Simulation summary

Calculations on Ca5VP4 (P21/m) with r2SCAN yield a unit cell volume (20 atoms) of 479.8 Å³.

Calculations on WCoIr (Imm2) with HISS (remark: doubtful: it relaxed to a cell whose proportions differ from the given one's by over 8%) yield a cell volume V (6 atoms) of 82.98 Å³ and a volume per atom of 13.83 Å³.

With HSE12s, we obtain for MgCu2SiS2Se2 (C2) a volume of the unit cell of 327.2 Å³ and a number of atoms in the cell of 16.

With optB86b-vdW, we obtain for CeNi2Al3 (P6/mmm) a volume of the unit cell (Z = 1) of 96.48 Å³.